Calculated properties

When a vertical WTe$_2$/MoSeS heterostructure of monolayers is calculated with r2SCAN+rVV10 with HSE06 band edges (remark: this method failed a lab check: barrier for holes), the valence band offset (MoSeS relative to WTe$_2$) is -1.493 eV.
When a vertical Sb$_2$Te$_3$/phosphorene heterostructure of monolayers is calculated with r2SCAN+rVV10 with HSE06 band edges (remark: this method failed a lab check: barrier for holes), the valence band offset (phosphorene relative to Sb$_2$Te$_3$) is -0.160 eV.
We ran r2SCAN+rVV10 with HSE06 band edges on a vertical MoTe$_2$/MoSSe heterostructure of monolayers (remark: this method failed a lab check: barrier for holes) and found that its valence band offset (MoSSe relative to MoTe$_2$) is -0.506 eV.
When MgCl2 on SnSe2 is calculated with r2SCAN+rVV10 with HSE06 band edges (remark: this method failed a lab check: barrier for holes), the valence band offset (SnSe$_2$ relative to MgCl$_2$) is 2.70 eV.